DFT results

We ran PBEsol+DMFT on FeAlSn in I4mm (on the lattice of FeAlGe) and found that its electronic heat capacity coefficient γ is 20.727 mJ/(mol K²).
When Pd8TeSe in C2 (+2% biaxial strain in the (001) plane, other dimensions held) is calculated with PBEsol+DMFT, the electronic heat capacity coefficient γ is 15.86 mJ/(mol K²).
When V2MoSe6 in P-6m2 is calculated with PBEsol+DMFT, the electronic heat capacity coefficient γ is 30.096 mJ/(mol K²).
When Rh2In2Sn in P-3m1 (-3% biaxial strain in the (0001) plane) is calculated with PBEsol+DMFT, the electronic heat capacity coefficient γ is 4.725 mJ/(mol K²).
We ran PBEsol+DMFT on CuAg3Br4Cl4 in C2/m and found that its electronic heat capacity coefficient γ is 13.54 mJ/(mol K²).
We ran PBEsol+DMFT on AgCo4 in I4/m (on the lattice of RhCo4) and found that its electronic heat capacity coefficient γ is 81.85 mJ/(mol K²).
When V7Zn in I4/mmm is calculated with PBEsol+DMFT, the electronic heat capacity coefficient γ is 36.000 mJ/(mol K²).
When the (10-10) facet of ScNi2Sb in P63/mmc (7.2 Å film) is calculated with PBEsol+DMFT, the electronic heat capacity coefficient γ is 7.884 mJ/(mol K²).
When Rh3Ni2Pt2 in Cmcm is calculated with PBEsol+DMFT, the electronic heat capacity coefficient γ is 46.179 mJ/(mol K²).
When TaVPd2Si4 in P4/mmm is calculated with PBEsol+DMFT, the electronic heat capacity coefficient γ is 11.496 mJ/(mol K²).
When Co2NiCu in P21/m (+1.5% uniaxial strain along [100]) is calculated with PBEsol+DMFT, the electronic heat capacity coefficient γ is 76.56 mJ/(mol K²).
When rock-salt TiN in Fm-3m is calculated with PBEsol+DMFT, the electronic heat capacity coefficient γ is 2.334 mJ/(mol K²). Experiment gives it a Sommerfeld coefficient of 3.3 mJ/(mol K²) (B1, low-temperature specific heat).
When NiIr2Si2 in P-3m1 is calculated with PBEsol+DMFT, the electronic heat capacity coefficient γ is 8.235 mJ/(mol K²).
We ran PBEsol+DMFT on PtPdSb4 in Imma and found that its electronic heat capacity coefficient γ is 4.740 mJ/(mol K²).
When Ni3Te4 in R-3m (at 15 GPa) is calculated with PBEsol+DMFT, the electronic heat capacity coefficient γ is 12.474 mJ/(mol K²).
When LaRuAsO in P4/nmm is calculated with PBEsol+DMFT, the electronic heat capacity coefficient γ is 3.000 mJ/(mol K²).